Calculated properties

[hybrid DFT (HSE06)] diaspore-type gallium oxyhydroxide: computed least direct gap = 5.57 eV [lab value: GaO(OH) (α, Pnma): optical gap = 5.27 eV (direct allowed transition, sol-gel dip-coated film on quartz, UV-VIS absorption)]
[DFT (r2SCAN)] ThRu2Si2 (I4/mmm): resistivity at 300 K of a square wire 8 nm wide in r2SCAN = 19.2 μΩ cm
[hybrid DFT (HSE06)] Rb2OsO2Br4 (I4/mmm, No. 139): computed band gap = 2.88 eV
[DFT (PBE)] cubic titanium carbide: bulk modulus = 254 GPa [lab value: bulk modulus = 254 GPa]
[r2SCAN+rVV10] TlInF6 (R-3, No. 148): density = 6.23 g/cm³, energy above competing phases = 40 meV/atom, cohesive energy = 3.70 eV/atom
[DFT (PBEsol)] NaCl-type calcium selenide, under biaxial strain of +2.4% in the (001) plane: computed band gap = 1.95 eV [lab value: unstrained CaSe (NaCl type, Fm-3m): band gap = 3.85 eV (single crystal, 2 K, indirect, X conduction band to Γ valence band)]
[DFT (PBEsol)] TcPtB (R-3m, No. 166): net magnetic moment = 0.00 μB per atom
[DFT (r2SCAN)] HfNi2Si2 (I4/mmm, No. 139): volume = 13.3 Å³ per atom
[hybrid DFT (HSE06)] potassium cyanide (Imm2, No. 44): computed band gap = 7.22 eV
[DFT (r2SCAN)] Li3PdSi (R3m): net magnetic moment = 0.00 μB per atom
[PET-OMAD-S (machine-learned potential)] aluminum nitride, under biaxial strain of +2.4% in the (0001) plane: mean lattice thermal conductivity at 300 K = 214.4 W/(m K), lattice thermal conductivity across the c axis at 300 K = 216.2 W/(m K), lattice thermal conductivity along the c axis at 300 K = 210.8 W/(m K), mean lattice thermal conductivity at 300 K with a single isotope of each element = 214.6 W/(m K) [lab value: unstrained AlN (P63mc): thermal conductivity = 260 W/(m K) (ceramic, >99.8% purity), thermal conductivity = 180 W/(m K) (substrate ceramic)]
[DFT (r2SCAN)] sodium tetrafluoroberyllate (Fddd, No. 70): static dielectric constant = 4.7
[DFT (PBEsol)] CuAu-ordered Ga2PAs (P-4m2): volume = 21.3 Å³ per atom
[DFT-LDA] VFe2Cd (Fm-3m, No. 225): density of states within about 0.2 eV of the Fermi level = 0.854 states/eV per atom, mean Fermi velocity = 1.821 10⁵ m/s, spin polarisation near the Fermi level = -66.06 %, largest spin moment on one atom = 0.798 μB
[GFN1-xTB (tight binding)] carbon (R-3m, No. 166), under biaxial strain of -3% in the (0001) plane: energy relative to the unstrained cell = 78.84 meV/atom, mean in-plane stress, positive in tension = -51.71 GPa
[DFT (r2SCAN)] ScOs3B2 (P6/mmm): density = 13.76 g/cm³, energy above competing phases = 153 meV/atom, cohesive energy = 7.13 eV/atom, states at Fermi level = 0.45 per eV per atom